First-principles data

Task: estimate the hybrid DFT (HSE06) result for InI [Cmcm].
Answer: calculated E_g (direct) 1.60 eV

Q: What does DFT (r2SCAN) give for Ba(OCN)I [Pnma]?
A: The mass per unit volume is 4.27 g/cm^3, the formation energy ΔE_cp relative to the most competing phases is 45 meV per atom and the atomisation energy per atom is 5.25 eV per atom.

Q: What does DFT-PBE give for hexagonal YFe3Co2 [P6/mmm]?
A: The formation energy from the elements is -0.10 eV per atom.

Task: estimate the DFT (r2SCAN) result for orthorhombic Y3Ni2Al2Si2 [Amm2].
Answer: formation energy from the elements -0.74 eV per atom

Q: What does HSE06@PBE give for Sn3CdS4 [C2/m]?
A: The calculated E_g is 0.57 eV.

Task: estimate the r2SCAN+U result for orthorhombic SrMnHf2O6 [Pmc2_1].
Answer: magnetic moment 0.00 μB/atom

Task: estimate the r2SCAN, from the Fermi surface result for rhombohedral AgMo6S8 [R-3].
Answer: mean intraband plasma frequency 1.74 eV

Q: What does hybrid DFT (HSE06) give for monoclinic AgP4Br [P2_1]?
A: The calculated E_g is 1.15 eV.